Simulation summary

With DFT-r2SCAN, we obtain for Co2MnNb (Fm-3m) a mean linear thermal expansion at 300 K in the full quasi-harmonic approximation by r2SCAN of 7.9 10⁻⁶/K and a share of the positive part of the expansion at 300 K that modes with a negative Grüneisen parameter cancel, by r2SCAN of 0.00 %.